First-principles data

Formula, Theory, Interlayer distance at the interface [angstrom]
Zn(0001) on polar orthorhombic hafnia-structured ZrO2(110), r²SCAN+rVV10, 2.28
Al(111) on IrO2(110) (rutile structure), r²SCAN+rVV10, 0.87
CuZn(110) on corundum-structured Al2O3(11−20), r²SCAN+rVV10, 2.01
Al(111) on BaF2(111), r²SCAN+rVV10, 2.12